chalcopyrite BeSiAs2 by HSEsol → net magnetic moment 0.00 μB/formula unit
V3Tc3MnRu (P4mm) by r2SCAN+rVV10 → net magnetic moment 3.34 μB/formula unit